First-principles data

According to r2SCAN meta-GGA, Cm2GeMoO8 [I-4] has a hull distance of 0.0 meV per atom, an energy of cohesion of 6.09 eV per atom, a ρ of 8.54 g/cm^3, a total magnetization of 0.00 μB per formula unit and an E_form (SOC) of -2.759 eV per atom.